Simulation summary

| compound | symmetry | functional | result |
|---|---|---|---|
| Mg3La2SrSb2O12 | P1 | r2SCANh | cell volume per atom 12 Å³ per atom |
| Ir2Bi4O11 | P-1 | DFT-r2SCAN | average vibrational frequency of the bismuth atoms 102 cm^-1; average vibrational frequency of the iridium atoms 196 cm^-1; average vibrational frequency of the oxygen atoms 407 cm^-1 |
| Ca2PtIn | Amm2 | DFT-r2SCAN | real part ε1 of the complex permittivity for 633 nm light -3.7; optical dielectric constant (imaginary part, 633 nm) 7.0 |
| V6O13 | C2/m | r2SCAN+DMFT at 600 K with no U on the anions, paramagnetic, from the conductivity under 0.5 eV | plasma energy ħω_p from σ1(ω) below 0.5 eV in dynamical mean-field theory 1.66 eV |
| BeHg2Te3 | P3m1 | DFT-HSE06 | calculated max. energy gap near EF 0.522 eV; calculated highest occupied to lowest unoccupied eigenvalue gap 0.522 eV |
| CaNb2Pt2 | I4/mmm | r2SCAN+SOC | enthalpy of formation -0.5 eV/atom |
| NbTeSe | P-3m1 | r2SCAN+rVV10 | shear modulus μ 21 GPa; tensile modulus 54 GPa |
| SnNi2Nb2 | Cmmm | DFT-r2SCAN | stiffness matrix element C11 286 GPa; stiffness matrix element C12 126 GPa; stiffness matrix element C13 149 GPa; stiffness matrix element C22 301 GPa; stiffness matrix element C23 102 GPa; stiffness matrix element C33 223 GPa |